We ran r2SCAN on vanadium cobalt silicide (VCoSi) (P63mc) and found that its cell volume V (Z = 2) is 72.78 Å³. When In2B3P4As (R3m) is calculated with PET-OMat-S (machine-learned potential), the cell volume V (hexagonal axes, Z = 3) is 499.6 Å³. We ran r2SCAN+rVV10 on YSF (P63/mmc) and found that its cell volume V is 234.8 Å³ and its number of atoms in the cell is 12. When calcium magnesium sulfide (Ca4MgS5) (Immm) is calculated with r2SCAN, the cell volume V is 440.6 Å³ and the number of formula units Z is 2. We ran PET-OMat-S (machine-learned potential) on ordered Mg0.5Cd0.5Te (Cm) and found that its cell volume V is 1133 Å³ and its number of atoms in the cell is 32. We ran r2SCAN on LaCoAl intermetallic (C2/m) and found that its cell volume V (12 atoms) is 242.0 Å³. When 2H-silicon carbide is calculated with Vashishta (force field), the cell volume V (Z = 2) is 40.69 Å³ and the volume per atom is 10.17 Å³. When cubic perovskite rubidium lead triiodide is calculated with SevenNet-0 (machine-learned potential), the cell volume V (5 atoms) is 259.6 Å³ and the volume per atom is 51.93 Å³. When HfNi5Pt5ZnAl8 (I-4) is calculated with r2SCAN, the cell volume V is 543.2 Å³, the number of atoms in the cell is 40 and the volume per atom is 13.58 Å³. When MnRuIrGa intermetallic (R3m) is calculated with PBEsol, the cell volume V (hexagonal axes, Z = 3) is 158.7 Å³. We ran r2SCAN on gadolinium nickel silicide (Gd2NiSi2) (C2/m) and found that its cell volume V is 386.2 Å³ and its number of formula units Z is 4. We ran r2SCAN on lautite (CuAsS) and found that its cell volume V (12 atoms) is 231.3 Å³ and its volume per atom is 19.27 Å³. When platinum scandium telluride (PtScTe4) (P-3m1) is calculated with rev-vdW-DF2, the cell volume V is 163.1 Å³ and the number of atoms in the cell is 6. When MnMoGa2 intermetallic (P21/m) is calculated with PBE, the cell volume V (8 atoms) is 117.3 Å³ and the volume per atom is 14.66 Å³. We ran PBE on zincblende hafnium monocarbide and found that its cell volume V (8 atoms) is 128.4 Å³. When mercury zinc telluride (Hg2Zn5Te7) (I-4m2) is calculated with Stillinger-Weber (force field), the cell volume V (28 atoms) is 835.1 Å³ and the volume per atom is 29.83 Å³.